DFT results

formula; space group; method; result
B2PAs; P-4m2, tetragonal; DFT-PBEsol; unit cell volume (Z = 1) 50.24 Å³
KMnF4; P21/c, monoclinic; r2SCAN+U; "volume of the unit cell 341.3 Å³; number of atoms in the cell 24; volume per atom 14.22 Å³"
Nb4CrCuB4; P4/m; DFT-PBEsol; "cell volume 112.4 Å³; number of atoms in the cell 10"
Sr4Zn3Si5; P-6m2, hexagonal; DFT-r2SCAN; unit-cell volume (12 atoms) 283.7 Å³
In2Ga2AlN5; Imm2; PET-OMAD-S (machine-learned potential); "cell volume V 254.4 Å³; number of atoms in the cell 20"
ThCu2H2; P6/mmm; DFT-PBEsol; "unit-cell volume 59.47 Å³; number of formula units Z 1"
Ni5AuSn2; Amm2, orthorhombic; DFT-PBEsol; unit cell volume (Z = 2) 214.6 Å³
Rb2Au2HfS4; C222, orthorhombic; DFT-r2SCAN; "volume of the conventional unit cell 483.3 Å³; number of formula units Z 2"